Computed values

According to DFT (r2SCAN), hexagonal As2Na2TeZn3 (space group P6_3mc) has a magnetic moment of 0.00 μB per formula unit.

At the DFT (r2SCAN) level, K7CuSi8 (space group Pa-3) shows a magnetic moment of 0.00 μB per formula unit.